Q: What does DFT (r2SCAN) give for rubidium zinc fluoride (RbZn2F6) (P-31m, no. 162)?
A: The colour CIELAB (L*) is 53, the colour CIELAB (a*) is -20, the colour CIELAB (b*) is 39 and the colour CIELAB (C*) is 44.